DFT results

Crystal; Space group; System; Method; Remark; Result
monoclinic BaMo2O3(PO4)(P2O7); Cc; -; r²SCAN+U shifted to the HSE06 gap; -; "static index of refraction (electronic only) 1.98; optical permittivity ε_opt 3.90; real part of the complex refractive index at 589 nm 2.56; long-wavelength refractive-index anisotropy 0.232; birefringence at a wavelength of 589 nm 1.061; optical absorption edge at 1 μm⁻¹ (direct transitions only) 2.03 eV"
amorphous Ge25Te75; -; -; r²SCAN+rVV10; a learned potential made the glass; "density (d) 5.431 g/cm³; Young modulus 20.488 GPa; ⟨CN⟩ 2.577; bond length (mean) 2.703 Å; E_form 0.068 eV/atom"
tetragonal YRu4P3; P4/mmm; -; r2SCAN meta-GGA; -; "intraband plasma frequency 4.56 eV; Fermi velocity vF (rms) 4.65 ×10⁵ m/s; ρλ 12.8 ×10⁻¹⁶ Ω m²; plasma frequency along the direction where it is lowest 4.26 eV; largest intraband plasma frequency 4.71 eV; product of bulk resistivity and mean free path (ρ0λ) along the optimal axis 12.3 ×10⁻¹⁶ Ω m²"
monoclinic V2FePt8; C2/m; -; r²SCAN with spin–orbit coupling; -; net spin magnetization 0.14 T
monoclinic V7WO16; Cm; -; r²SCAN+U; -; B0 223 GPa
NiCuTe; F-43m; -1% biaxial strain in the (001) plane; DFT (PBEsol); without LO-TO splitting; highest-frequency Γ mode without LO–TO splitting 230 cm⁻¹
monoclinic Mg2BN2Br; C2/c; -; TASK; -; theoretical minimum direct energy gap 5.996 eV
Sc8Ge4TeSe3; R-3m; on the lattice of Sc8Si4TeSe3; r2SCAN meta-GGA; -; "average DOS within approximately ±0.4 eV of the Fermi level 0.189 states/eV per atom; Hill-averaged Poisson ratio 0.244; vL (polycrystal) 5.446 km s⁻¹; polycrystalline shear wave velocity 3.167 km s⁻¹; Debye temperature (elastic) 377.3 K"